Cs5I2Sb2 (Cmce) | r2SCAN+rVV10 | calculated energy gap including spin-orbit interaction: 0.00 eV
GeIn4S3 (I4/mmm) | HSE06 | calculated energy gap including spin-orbit interaction: 0.00 eV
Fr2EuAgBr6 (Fm-3m) | r2SCAN+rVV10 | calculated energy gap including spin-orbit interaction: 0.00 eV
HfAuGe2 (P4/nmm) | r²SCAN | calculated energy gap including spin-orbit interaction: 0.00 eV
Sr12Au6N (R-3) | r²SCAN | calculated energy gap including spin-orbit interaction: 0.00 eV
As3Br4PSr8 (R-3m) | HSE06 | calculated energy gap including spin-orbit interaction: 2.02 eV
K2SnTe4Zr (P2/m) | r2SCAN+rVV10 | calculated energy gap including spin-orbit interaction: 0.00 eV
N2UZr (R-3m) | r²SCAN | calculated energy gap including spin-orbit interaction: 0.00 eV